Simulation summary

At the PBEsol+DMFT level, Ti2CoPd in P4/mmm, no. 123 shows a Sommerfeld coefficient of 17.564 mJ/(mol K²).

At the PBEsol+DMFT level, PdNiCu in I4mm, no. 107 shows a Sommerfeld coefficient of 32.37 mJ/(mol K²).

Measurements on SrUO4 (R-3m) find a heat capacity of 130.62 J/(mol K) (α (rhombohedral), 298.15 K, low-temperature calorimetry). At the r2SCAN level, SrUO4 in R-3m, no. 166 shows a constant-volume heat capacity (Cv, 50 K) of 19.8 J/(mol K), a constant-volume heat capacity (Cv, 100 K) of 52.2 J/(mol K), a constant-volume heat capacity (Cv, 200 K) of 97.2 J/(mol K), a constant-volume heat capacity (Cv, 298 K) of 120.0 J/(mol K), a constant-volume heat capacity (Cv, 600 K) of 141.0 J/(mol K) and a constant-volume heat capacity (Cv, 1000 K) of 146.4 J/(mol K).

At the r²SCAN+rVV10 level, amorphous Hf16La13.5Ta5.2O65.3 (remark: a learned potential made the glass) shows a vibrational entropy (300 K) of 2.72 k_B per atom and an E_ZPE of 61.8 meV per atom.